- S2SbTi (R-3m, No. 166): r2SCAN meta-GGA modulus of rigidity (G) 26.6 GPa, modulus of elasticity in tension 71.3 GPa, Poisson ratio (ν) 0.34, mass per unit volume 4.63 g/cc, inverse volume compressibility 73.2 GPa, elastic anisotropy index Aᵁ 5.1
- Al8Pd3Y3 (Immm, No. 71): r2SCAN meta-GGA mean atomic volume 18.6 Å3/atom
- NbSe4Ti (P-3m1, No. 164): rVV10 lowest ω_opt(Γ) (< 0 if imaginary) 28.06 1/cm
- PbMnIn2I6 (R3): r2SCAN+U+rVV10 magnetization M 0.00 Bohr magnetons per atom
- Ba2GeO4 (P2_1/c, No. 14), K(Ba), Wyck. 4e, frac. coords [0.32, 0.66, 0.58]: r2SCAN with HSE06 band edges unpaired electron number in the q = +1 state 0.00, unpaired electron number in the q = 0 state 1, unpaired electron number in the q = -1 state 0.00
- AsB2Sb (R3m, No. 160): WC mean atomic volume 16.1 Å3/atom
- C17H15N3S2 (P-1): r2SCAN+rVV10 mean atomic volume 9.9 Å3/atom
- ferroelectric RDP (H2O4PRb): r2SCAN meta-GGA shortest H–O bond length 1.03 Å, shortest P–O bond length 1.51 Å, shortest Rb–O bond length 2.93 Å
- RhS3V (Pnma, No. 62): r2SCAN+rVV10 magnetization M 0.00 Bohr magnetons per atom
- HPRb2 (Pnma, No. 62): r2SCAN+rVV10 electric field gradient (EFG) Vzz at hydrogen nuclei 1.76 ×10²¹ V/m², EFG asymmetry parameter η at the H site 0.01, absolute value of the nuclear quadrupole coupling constant of hydrogen 0.121 MHz, highest H NQR frequency 0.091 MHz
- δ-GaSe (P6_3mc, No. 186), As(Se), on the 2b lattice site, (x, y, z) = (1/3, 2/3, 0.61): r2SCAN+rVV10 with HSE06 band edges unpaired electron number in the q = 0 state 1, unpaired electron number in the q = -1 state 0.00
- C8H8O2 (P2_1/c, No. 14), Va(C), Wyck. 4e, frac. coords [0.16, 0.02, 0.38]: r2SCAN+rVV10 with HSE06 band edges (1+/0) thermodynamic transition level above the valence band edge 0.19 eV, (1+/0) thermodynamic transition level below the conduction band edge 3.50 eV